{"formula": "VWNi2B2", "sg": "Pmn21", "xc": "r²SCAN", "unit-cell volume (12 atoms) [Å³]": 117.8}
{"formula": "Au3PdSn4 intermetallic", "sg": "P-3m1, no. 164", "xc": "MACE-MPA-0 (machine-learned potential)", "unit-cell volume (8 atoms) [Å³]": 183.8}
{"formula": "rubidium cadmium fluoride (Rb2CdF6)", "sg": "Fm-3m, no. 225", "xc": "GGA-PBEsol", "unit-cell volume (36 atoms) [Å³]": 637.8, "volume per atom [Å³]": 17.72}
{"formula": "Ta5Nb6Rh", "sg": "Cmmm", "xc": "r²SCAN", "unit-cell volume [Å³]": 422.2, "number of formula units Z": 2}
{"formula": "Hg2PI", "sg": "R3m, no. 160", "xc": "vdW-DF-cx", "unit-cell volume (hexagonal axes) [Å³]": 376.9, "number of atoms in the cell": 12}
{"formula": "WIr2 intermetallic", "sg": "Pnma, no. 62", "xc": "r²SCAN", "unit-cell volume [Å³]": 175.6, "number of atoms in the cell": 12}
{"formula": "Si4Ge3C", "sg": "Cm, no. 8", "xc": "GGA-PBEsol", "unit-cell volume (16 atoms) [Å³]": 289.3, "volume per atom [Å³]": 18.08}
{"formula": "SrMnAl6", "sg": "P4/mmm", "xc": "SCAN+rVV10", "unit-cell volume (8 atoms) [Å³]": 158.4}
{"formula": "Sn2Si3", "sg": "Cm", "xc": "GGA-PBE", "unit-cell volume [Å³]": 528.2, "number of formula units Z": 4}
{"formula": "scandium manganese carbide (Sc3MnC3)", "sg": "Cmcm, no. 63", "xc": "r²SCAN", "unit-cell volume [Å³]": 369.6, "number of formula units Z": 4, "volume per atom [Å³]": 13.20}
{"formula": "Sc5S7", "sg": "P-1", "xc": "r²SCAN", "unit-cell volume (Z = 1) [Å³]": 246.6}
{"formula": "NaB15", "sg": "Imma", "xc": "vdW-DF-cx", "unit-cell volume [Å³]": 508.2, "number of formula units Z": 4, "volume per atom [Å³]": 7.940}
{"formula": "TaNb6Ga", "sg": "Pm-3", "xc": "r²SCAN", "unit-cell volume (8 atoms) [Å³]": 142.4, "volume per atom [Å³]": 17.80}
{"formula": "C18H10F2N2O4", "sg": "P2_1/c, no. 14", "xc": "rVV10", "unit-cell volume (Z = 2) [Å³]": 700.5, "volume per atom [Å³]": 9.730}
{"formula": "AgMnCdAlO4", "sg": "I-4", "xc": "mBEEF", "unit-cell volume [Å³]": 221.3, "number of formula units Z": 2}
{"formula": "Na4Ag3Cl7", "sg": "I4/mmm", "xc": "r2SCAN+rVV10", "unit-cell volume [Å³]": 593.6, "number of atoms in the cell": 28, "volume per atom [Å³]": 21.20}
{"formula": "YPd2CuGa2 intermetallic", "sg": "P-3m1, no. 164", "xc": "PET-OMat-S (machine-learned potential)", "unit-cell volume [Å³]": 104.6, "number of formula units Z": 1, "volume per atom [Å³]": 17.44}
{"formula": "4H-SiC", "xc": "GGA-PBE", "unit-cell volume [Å³]": 83.73, "number of formula units Z": 4, "volume per atom [Å³]": 10.47}
{"formula": "BaCu2Ga5 intermetallic", "sg": "Immm, no. 71", "xc": "r²SCAN", "unit-cell volume [Å³]": 299.2, "number of formula units Z": 2}
{"formula": "nickel bismuth selenide (NiBi2Se)", "sg": "R-3m, no. 166", "xc": "GGA-PBEsol", "unit-cell volume (hexagonal axes, 36 atoms) [Å³]": 851.0}
{"formula": "lanthanum ruthenium iron silicide (LaRuFeSi2)", "sg": "I-4m2, no. 119", "xc": "HSE", "unit-cell volume (Z = 2) [Å³]": 169.4}
{"formula": "TiPd intermetallic", "sg": "P4/mmm, no. 123", "xc": "GGA-PBEsol", "unit-cell volume [Å³]": 30.51, "number of atoms in the cell": 2}
{"formula": "magnesium zirconium titanium nitride (Mg3Zr2TiN6)", "sg": "C2/m, no. 12", "xc": "r²SCAN", "unit-cell volume (Z = 2) [Å³]": 262.1, "volume per atom [Å³]": 10.92}
{"formula": "rubidium gold oxide (RbAuO)", "sg": "I4/mmm, no. 139", "xc": "r²SCAN", "unit-cell volume (24 atoms) [Å³]": 577.9, "volume per atom [Å³]": 24.08}